crystal & space group & functional & result \\
\hline
Sc6Se5S & C2/m & r2SCAN meta-GGA & states at the Fermi level per eV per atom of its element (Sc 3d) 0.22; states at the Fermi level per eV per atom of its element (Se 4p) 0.016; states at the Fermi level per eV per atom of its element (S 3p) 0.006 \\
MgInAl2 & P4mm & r2SCAN meta-GGA & states at the Fermi level per eV per atom of its element (In 5s) 0.10; states at the Fermi level per eV per atom of its element (In 5p) 0.34; states at the Fermi level per eV per atom of its element (Al 3p) 0.28 \\
MgAgAl & Amm2 & r2SCAN meta-GGA & states at the Fermi level per eV per atom of its element (Ag 4d) 0.035; states at the Fermi level per eV per atom of its element (Al 3p) 0.30 \\
ordered TiTa0.5Nb1.5 & P-1 & r2SCAN meta-GGA & states at the Fermi level per eV per atom of its element (Ti 3d) 1.53; states at the Fermi level per eV per atom of its element (Ta 5d) 1.03; states at the Fermi level per eV per atom of its element (Nb 4d) 1.04 \\
Cu2InSe2S & Cc & r2SCAN meta-GGA & states at the Fermi level per eV per atom of its element (Cu 3d) 0.59; states at the Fermi level per eV per atom of its element (In 5s) 0.012; states at the Fermi level per eV per atom of its element (In 5p) 0.049; states at the Fermi level per eV per atom of its element (Se 4p) 0.51; states at the Fermi level per eV per atom of its element (S 3p) 0.52 \\
LaAgAl6 & P4/mmm & r2SCAN meta-GGA & states at the Fermi level per eV per atom of its element (La 5d) 0.29; states at the Fermi level per eV per atom of its element (La 4f) 0.15; states at the Fermi level per eV per atom of its element (Ag 4d) 0.043; states at the Fermi level per eV per atom of its element (Al 3p) 0.17 \\
YMgAg4Al2 & R-3m & r2SCAN meta-GGA & states at the Fermi level per eV per atom of its element (Y 4d) 1.15; states at the Fermi level per eV per atom of its element (Ag 4d) 0.066; states at the Fermi level per eV per atom of its element (Al 3p) 0.62 \\
EuGdH4 & P4/mmm & r2SCAN meta-GGA & states at the Fermi level per eV per atom of its element (Eu 5d) 0.43; states at the Fermi level per eV per atom of its element (Eu 4f) 1.00; states at the Fermi level per eV per atom of its element (Gd 5d) 0.62; states at the Fermi level per eV per atom of its element (Gd 4f) 0.015; states at the Fermi level per eV per atom of its element (H 1s) 0.011 \\